First-principles data

compound, symmetry, case, functional, result
HfMoSnS6, "Cm, no. 8", -, r²SCAN+D3(BJ), density of states within about 0.2 eV of the Fermi level 0.358 states/eV per atom
Sc2Ti2O7, "Fd-3m, no. 227", -, PBEsol, mean electron effective mass 1.08 m_e
Sb2Se, P-3m1, "neutral Sb-on-Se antisite (6-fold site), 36-atom cell", rVV10, theoretical gap between filled and empty levels 0.000 eV
"junction between K0.5Na0.5NbO3 and K0.5Ag0.5Ta0.25Nb0.75O3, coherently strained to (001)-oriented K0.5Ag0.5Ta0.25Nb0.75O3", -, -, a dielectric-dependent hybrid + spin-orbit coupling, hole barrier from the first layer into the second -0.229 eV; theoretical first layer's gap 3.016 eV; theoretical second layer's gap 2.798 eV
Rb3TeBr, Pnma, -, r²SCAN+rVV10, mean Bader charge (Rb) 0.78 e; mean Bader charge (Te) -1.51 e; mean Bader charge (Br) -0.84 e
Tl2ZnF4, I4/mmm, "(100) surface, 6.2 Å film", r2SCAN, surface energy 0.4 J/m2
SnGeO3, "R-3, no. 148", -, r²SCAN and r²SCAN+rVV10, highest polar longitudinal frequency 730 cm-1
MgNiSiO4, Pnma, -, r²SCAN+U shifted to the HSE06 gap, onset of direct absorption at 1 per μm 5.68 eV; theoretical onset above band gap 0.35 eV; onset of direct absorption at 10 per μm 6.15 eV; direct absorption at 589 nm 0.00 per μm; efficiency of an ideal solar cell 0.5 μm thick by direct absorption 0.0 %